Computed values

CaMg₃Cu₂₀CdZn₁₅ (R3m, #160); r2SCAN; crystallographic density D_x 7.73 g/cc; energy relative to competing phases 105 meV per atom; E_coh per atom 2.74 eV atom⁻¹; electronic density of states at the Fermi level N(E_F) 0.22 per eV per atom
ZnBeTe₂ (P4̄m2, #115); r2SCAN+rVV10; atomic volume 25 A^3/atom
CaCuIn2 (Cmcm); r2SCAN; hyperbolic window width 0.00 eV; interband ε_2 averaged over 800–2500 nm 33
Nd(IO3)3 (P21/c); r2SCAN (remark: 4f levels left out); E_hull 0.0 meV per atom; crystallographic density D_x 5.50 g/cc; ΔH_f (incl. SOC) -1.037 eV atom⁻¹ [experimental value: Nd(IO3)3 (phase not stated): density = 5.44 g/cm³ (calculated X-ray density), formation enthalpy = -332 kcal/mol (298 K)]
Na2SrBe2F8 (R-3m); r2SCAN; density of states effective mass for electrons 0.57 m0; electron effective density of states (Nc) at 300 K 1.1e+19 per cm³; spacing of the two lowest CBs 2.45 eV; hole effective mass m_h* 5.8 m0; m_dh* 7.8 m0; valence-band effective DOS at 300 K 5.4e+20 per cm³
Ag₂HgSnTeSe₃ (Cm, #8); HSE06; calculated energy gap 0.2 eV
Tm₁₁S₁₄ (P1̄, #2); r2SCAN; root mean square Fermi velocity 5.91 10⁵ m/s; middle plasma frequency divided by the lowest 1.1
CuGa₂AsTe₂(100) surface (I4̄m2, #119), terminated by CuGa₂AsTe₂ over CuGa₂AsTe₂, from the bulk band edges; HSE06; E_vac − E_CBM 4.0 eV
cubic ZnSe(110)/hexagonal InGaO₃(112̄0) junction; r2SCAN+rVV10; ideal work of separation (W_sep) 0.834 J/m2; minimum interfacial distance 1.93 Å; dipole-induced potential shift at the interface 1.00 eV
La₇Ag₈ZrO₁₆ (Cm, #8); r2SCAN; E_f -2.3 eV atom⁻¹
Ta₅As₄ deposited on ZnO(101̄0); r2SCAN; interfacial energy γ 0.05 J/m2
NbPd₃Al₂ (P4/mmm, #123); r2SCAN; average QTAIM charge of Nb 0.93 e; average QTAIM charge of Pd -1.56 e; average QTAIM charge of Al 1.88 e